First-principles data

- Fr<sub>3</sub>RbTe<sub>2</sub> (P-4m2): r2SCAN+rVV10 theoretical bandgap 1.61 eV
- Ba<sub>2</sub>Cu<sub>2</sub>CoO<sub>2</sub>S<sub>2</sub> (I4/mmm), external pressure of 6 GPa: PBEsol theoretical bandgap 0.00 eV